## CaZnIn3 (space group I4mm)
r²SCAN results
energy above the convex hull: 26 meV per atom
energy of cohesion: 2.49 eV per atom
total DOS at the Fermi energy: 0.18 per eV per atom
γ_band: 2.15 mJ/(mol K²)
mass density: 6.04 g/cm3

## intermetallic Ag₂Au₃Ga₂ (space group C2/m)
r²SCAN results
energy above the convex hull: 81 meV per atom
energy of cohesion: 3.17 eV per atom
total DOS at the Fermi energy: 0.27 per eV per atom
γ_band: 4.41 mJ/(mol K²)
mass density: 12.76 g/cm3
spin-orbit-corrected formation energy per atom: -0.079 eV per atom

## strontium lanthanum silicide (SrLa₂Si₆) (space group P6/mmm)
r²SCAN results
energy above the convex hull: 50 meV per atom
energy of cohesion: 4.75 eV per atom
total DOS at the Fermi energy: 0.60 per eV per atom
γ_band: 12.69 mJ/(mol K²)
mass density: 4.48 g/cm3

## intermetallic Sr₃MgIn (space group Cmcm)
r²SCAN results
energy above the convex hull: 45 meV per atom
energy of cohesion: 2.16 eV per atom
total DOS at the Fermi energy: 0.66 per eV per atom
γ_band: 7.80 mJ/(mol K²)
mass density: 3.44 g/cm3

## AgRhO3 (space group R-3)
r²SCAN results
energy above the convex hull: 79 meV per atom
energy of cohesion: 3.92 eV per atom
total DOS at the Fermi energy: 0.57 per eV per atom
γ_band: 6.75 mJ/(mol K²)
mass density: 7.04 g/cm3

## intermetallic Sr₂PdSn₂ (space group C2/m)
r²SCAN results
energy above the convex hull: 29 meV per atom
energy of cohesion: 3.62 eV per atom
total DOS at the Fermi energy: 0.48 per eV per atom
γ_band: 5.65 mJ/(mol K²)
mass density: 5.95 g/cm3
spin-orbit-corrected formation energy per atom: -0.774 eV per atom

## intermetallic Mg₂ZrAl (space group P4/mmm)
r²SCAN results
energy above the convex hull: 53 meV per atom
energy of cohesion: 3.39 eV per atom
total DOS at the Fermi energy: 0.40 per eV per atom
γ_band: 3.80 mJ/(mol K²)
mass density: 3.47 g/cm3

## intermetallic La₂Mg₁₇ (space group R3̄m)
r²SCAN results
energy above the convex hull: 0.0 meV per atom
energy of cohesion: 2.04 eV per atom
total DOS at the Fermi energy: 0.41 per eV per atom
γ_band: 18.4 mJ/(mol K²)
mass density: 2.44 g/cm3

## Cu8Zn2Ga (space group Immm)
r²SCAN results
energy above the convex hull: 81 meV per atom
energy of cohesion: 3.37 eV per atom
total DOS at the Fermi energy: 0.31 per eV per atom
γ_band: 8.1 mJ/(mol K²)
mass density: 8.42 g/cm3

## Ba3Pd8Bi (space group R3m)
r²SCAN results
energy above the convex hull: 82 meV per atom
energy of cohesion: 3.92 eV per atom
total DOS at the Fermi energy: 0.59 per eV per atom
γ_band: 16.7 mJ/(mol K²)
mass density: 9.58 g/cm3
spin-orbit-corrected formation energy per atom: -0.487 eV per atom

## Ca3Mg2 (space group Fdd2)
r²SCAN results
energy above the convex hull: 113 meV per atom
energy of cohesion: 1.90 eV per atom
total DOS at the Fermi energy: 0.90 per eV per atom
γ_band: 10.65 mJ/(mol K²)
mass density: 1.64 g/cm3

## Tm2ReB6 (space group Pbam)
r²SCAN results
remark: 4f levels left out
energy above the convex hull: 0.0 meV per atom
total DOS at the Fermi energy: 0.19 per eV per atom
γ_band: 3.96 mJ/(mol K²)
mass density: 10.38 g/cm3
spin-orbit-corrected formation energy per atom: -0.747 eV per atom

## Ir2PdGa3 (space group P4/mmm)
r²SCAN results
energy above the convex hull: 31 meV per atom
energy of cohesion: 4.96 eV per atom
total DOS at the Fermi energy: 0.21 per eV per atom
γ_band: 3.00 mJ/(mol K²)
mass density: 13.72 g/cm3
spin-orbit-corrected formation energy per atom: -0.465 eV per atom

## intermetallic Zr₈Co₂Zn (space group C2/m)
r²SCAN results
energy above the convex hull: 78 meV per atom
energy of cohesion: 5.23 eV per atom
total DOS at the Fermi energy: 0.53 per eV per atom
γ_band: 13.9 mJ/(mol K²)
mass density: 6.86 g/cm3

## eta-carbide CCo₂Mo₄
r²SCAN results
energy above the convex hull: 47 meV per atom
energy of cohesion: 5.67 eV per atom
total DOS at the Fermi energy: 0.52 per eV per atom
γ_band: 8.54 mJ/(mol K²)
mass density: 9.60 g/cm3

## intermetallic PdAg₅ (space group Cmmm)
r²SCAN results
energy above the convex hull: 0.0 meV per atom
energy of cohesion: 3.13 eV per atom
total DOS at the Fermi energy: 0.24 per eV per atom
γ_band: 3.36 mJ/(mol K²)
mass density: 10.62 g/cm3

## LaMgSi2 (space group I41/amd)
r²SCAN results
energy above the convex hull: 0.0 meV per atom
energy of cohesion: 4.37 eV per atom
total DOS at the Fermi energy: 0.22 per eV per atom
γ_band: 2.04 mJ/(mol K²)
mass density: 4.21 g/cm3

## intermetallic VW₂ (space group Fmmm)
r²SCAN results
energy above the convex hull: 31 meV per atom
energy of cohesion: 6.93 eV per atom
total DOS at the Fermi energy: 0.54 per eV per atom
γ_band: 3.78 mJ/(mol K²)
mass density: 15.41 g/cm3
spin-orbit-corrected formation energy per atom: -0.055 eV per atom

## calcium bismuth phosphide (Ca₆Bi₂P) (space group P2₁/c)
r²SCAN+rVV10 results
energy above the convex hull: 93 meV per atom
energy of cohesion: 3.36 eV per atom
total DOS at the Fermi energy: 0.13 per eV per atom
γ_band: 2.88 mJ/(mol K²)
mass density: 3.82 g/cm3
spin-orbit-corrected formation energy per atom: -0.913 eV per atom

## titanium tungsten aluminum carbide (TiW₂AlC₂) (space group P6₃/mmc)
r²SCAN results
energy above the convex hull: 22 meV per atom
energy of cohesion: 7.01 eV per atom
total DOS at the Fermi energy: 0.45 per eV per atom
γ_band: 6.42 mJ/(mol K²)
mass density: 10.7 g/cm3
spin-orbit-corrected formation energy per atom: -0.418 eV per atom

## Ba2Pt3Si5 (space group Ibam)
r²SCAN results
energy above the convex hull: 92 meV per atom
energy of cohesion: 5.20 eV per atom
total DOS at the Fermi energy: 0.30 per eV per atom
γ_band: 7.1 mJ/(mol K²)
mass density: 8.49 g/cm3
spin-orbit-corrected formation energy per atom: -0.744 eV per atom

## Ca2CoNi2 (space group Immm)
r²SCAN results
energy above the convex hull: 71 meV per atom
energy of cohesion: 3.66 eV per atom
total DOS at the Fermi energy: 0.60 per eV per atom
γ_band: 7.10 mJ/(mol K²)
mass density: 4.65 g/cm3

## intermetallic Ba₂InSn₆ (space group P3̄m1)
r²SCAN results
energy above the convex hull: 46 meV per atom
energy of cohesion: 3.32 eV per atom
total DOS at the Fermi energy: 0.41 per eV per atom
γ_band: 8.73 mJ/(mol K²)
mass density: 6.53 g/cm3
spin-orbit-corrected formation energy per atom: -0.431 eV per atom

## Sr2Cu2Sn (space group C2/c)
r²SCAN results
energy above the convex hull: 123 meV per atom
energy of cohesion: 3.26 eV per atom
total DOS at the Fermi energy: 0.18 per eV per atom
γ_band: 2.15 mJ/(mol K²)
mass density: 5.62 g/cm3
spin-orbit-corrected formation energy per atom: -0.329 eV per atom

## magnesium rhodium phosphide (MgRh₂P) (space group Cmcm)
r²SCAN results
energy above the convex hull: 43 meV per atom
energy of cohesion: 4.74 eV per atom
total DOS at the Fermi energy: 0.38 per eV per atom
γ_band: 3.56 mJ/(mol K²)
mass density: 7.62 g/cm3

## lanthanum copper telluride (La₄CuTe₃) (space group Cmmm)
r²SCAN+rVV10 results
energy above the convex hull: 53 meV per atom
energy of cohesion: 4.94 eV per atom
total DOS at the Fermi energy: 0.63 per eV per atom
γ_band: 11.92 mJ/(mol K²)
mass density: 6.41 g/cm3
spin-orbit-corrected formation energy per atom: -1.362 eV per atom

## SbSe₅SnSr₂ (space group Cmc2₁)
r²SCAN+rVV10 results
energy above the convex hull: 69 meV per atom
energy of cohesion: 3.83 eV per atom
total DOS at the Fermi energy: 0.17 per eV per atom
γ_band: 3.69 mJ/(mol K²)
mass density: 5.28 g/cm3
spin-orbit-corrected formation energy per atom: -1.201 eV per atom

## intermetallic V₆RuIr (space group Amm2)
r²SCAN results
energy above the convex hull: 40 meV per atom
energy of cohesion: 5.59 eV per atom
total DOS at the Fermi energy: 0.57 per eV per atom
γ_band: 10.80 mJ/(mol K²)
mass density: 9.40 g/cm3
spin-orbit-corrected formation energy per atom: -0.416 eV per atom

## intermetallic Sc₃NiIr₂ (space group P3̄m1)
r²SCAN results
energy above the convex hull: 2 meV per atom
energy of cohesion: 6.09 eV per atom
total DOS at the Fermi energy: 0.45 per eV per atom
γ_band: 6.36 mJ/(mol K²)
mass density: 9.79 g/cm3
spin-orbit-corrected formation energy per atom: -0.910 eV per atom

## intermetallic HfZrMoPt (space group P4mm)
r²SCAN results
energy above the convex hull: 32 meV per atom
energy of cohesion: 6.49 eV per atom
total DOS at the Fermi energy: 0.63 per eV per atom
γ_band: 6.00 mJ/(mol K²)
mass density: 12.76 g/cm3
spin-orbit-corrected formation energy per atom: -0.639 eV per atom

## LaRh2IrGa4 (space group R-3m)
r²SCAN results
energy above the convex hull: 96 meV per atom
energy of cohesion: 4.86 eV per atom
total DOS at the Fermi energy: 0.30 per eV per atom
γ_band: 5.68 mJ/(mol K²)
mass density: 9.73 g/cm3
spin-orbit-corrected formation energy per atom: -0.696 eV per atom

## intermetallic ZrV₂Mn₃ (space group P4/mmm)
r²SCAN results
energy above the convex hull: 27 meV per atom
energy of cohesion: 4.29 eV per atom
total DOS at the Fermi energy: 0.58 per eV per atom
γ_band: 8.16 mJ/(mol K²)
mass density: 6.46 g/cm3